Computed values

r2SCAN predicts that orthorhombic Al2O12W3 has a unit-cell volume of 1048 Å³, a number of atoms in the cell of 68 and a volume per atom of 15.41 Å³.
PET-MAD-S 1.6+D3(BJ) (machine-learned potential) predicts that BaCl4F2Si (I4/mmm, #139) has a unit-cell volume of 465.8 Å³, a number of formula units Z of 2 and a volume per atom of 29.12 Å³.
r2SCAN gives W5Mo4 (I4/mmm) a volume of the unit cell (Z = 2) of 285.3 Å³.
r2SCAN predicts that Mg14Si5O24 (Pbam) has a cell volume V (Z = 2) of 837.4 Å³ and a volume per atom of 9.737 Å³.